Sc2WO6 [P321, #150]
functional: r2SCAN
vibrational entropy (50 K): 9.0 J/(mol K)
vibrational entropy (100 K): 35.1 J/(mol K)
vibrational entropy (200 K): 99.9 J/(mol K)
vibrational entropy (298 K): 159.3 J/(mol K)
vibrational entropy (600 K): 291.6 J/(mol K)
vibrational entropy (1000 K): 400.5 J/(mol K)

Ba3TiNb2O9 [P-3m1, #164]
functional: r²SCAN+U
vibrational entropy (50 K): 21 J/(mol K)
vibrational entropy (100 K): 81 J/(mol K)
vibrational entropy (200 K): 214 J/(mol K)
vibrational entropy (298 K): 327 J/(mol K)
vibrational entropy (600 K): 562 J/(mol K)
vibrational entropy (1000 K): 747 J/(mol K)

SrZnSn [P6_3/mmc, #194]
functional: r2SCAN
vibrational entropy (50 K): 20.4 J/(mol K)
vibrational entropy (100 K): 54.6 J/(mol K)
vibrational entropy (200 K): 100.5 J/(mol K)
vibrational entropy (298 K): 129.3 J/(mol K)
vibrational entropy (600 K): 180.6 J/(mol K)
vibrational entropy (1000 K): 218.7 J/(mol K)

AgIn4SbSe8 [R3m, #160]
functional: r²SCAN+rVV10
vibrational entropy (50 K): 105 J/(mol K)
vibrational entropy (100 K): 252 J/(mol K)
vibrational entropy (200 K): 461 J/(mol K)
vibrational entropy (298 K): 592 J/(mol K)
vibrational entropy (600 K): 832 J/(mol K)
vibrational entropy (1000 K): 1009 J/(mol K)

Hg3HfSe2Cl6 [P2_1/c, #14]
functional: r²SCAN+rVV10
vibrational entropy (50 K): 108 J/(mol K)
vibrational entropy (100 K): 228 J/(mol K)
vibrational entropy (200 K): 398 J/(mol K)
vibrational entropy (298 K): 509 J/(mol K)
vibrational entropy (600 K): 713 J/(mol K)
vibrational entropy (1000 K): 865 J/(mol K)

Na8As2Se [C2/m, #12]
functional: r²SCAN+rVV10
vibrational entropy (50 K): 57 J/(mol K)
vibrational entropy (100 K): 162 J/(mol K)
vibrational entropy (200 K): 319 J/(mol K)
vibrational entropy (298 K): 422 J/(mol K)
vibrational entropy (600 K): 609 J/(mol K)
vibrational entropy (1000 K): 749 J/(mol K)

TlErS2 [R-3m, #166]
functional: r²SCAN+rVV10
vibrational entropy (50 K): 31.6 J/(mol K)
vibrational entropy (100 K): 68.4 J/(mol K)
vibrational entropy (200 K): 123.6 J/(mol K)
vibrational entropy (298 K): 160.0 J/(mol K)
vibrational entropy (600 K): 227.6 J/(mol K)
vibrational entropy (1000 K): 278.4 J/(mol K)

Ba4Ga6O12S [I-43m, #217]
functional: r2SCAN
vibrational entropy (50 K): 74 J/(mol K)
vibrational entropy (100 K): 202 J/(mol K)
vibrational entropy (200 K): 426 J/(mol K)
vibrational entropy (298 K): 596 J/(mol K)
vibrational entropy (600 K): 945 J/(mol K)
vibrational entropy (1000 K): 1226 J/(mol K)

Sn5O2(PO4)2 [P-1, #2]
functional: r2SCAN
vibrational entropy (50 K): 60 J/(mol K)
vibrational entropy (100 K): 148 J/(mol K)
vibrational entropy (200 K): 296 J/(mol K)
vibrational entropy (298 K): 410 J/(mol K)
vibrational entropy (600 K): 654 J/(mol K)
vibrational entropy (1000 K): 858 J/(mol K)

CrON [C2/m, #12]
functional: r2SCAN
vibrational entropy (50 K): 0.6 J/(mol K)
vibrational entropy (100 K): 3.9 J/(mol K)
vibrational entropy (200 K): 18.3 J/(mol K)
vibrational entropy (298 K): 34.8 J/(mol K)
vibrational entropy (600 K): 75.6 J/(mol K)
vibrational entropy (1000 K): 111.0 J/(mol K)

InSbS4 [Imma, #74]
functional: r2SCAN
vibrational entropy (50 K): 19.2 J/(mol K)
vibrational entropy (100 K): 57.0 J/(mol K)
vibrational entropy (200 K): 127.8 J/(mol K)
vibrational entropy (298 K): 180.0 J/(mol K)
vibrational entropy (600 K): 279.6 J/(mol K)
vibrational entropy (1000 K): 355.2 J/(mol K)

HfVO4 [C2/m]
functional: r²SCAN+U
vibrational entropy (50 K): 7.2 J/(mol K)
vibrational entropy (100 K): 27.0 J/(mol K)
vibrational entropy (200 K): 72.6 J/(mol K)
vibrational entropy (298 K): 112.2 J/(mol K)
vibrational entropy (600 K): 200.4 J/(mol K)
vibrational entropy (1000 K): 273.0 J/(mol K)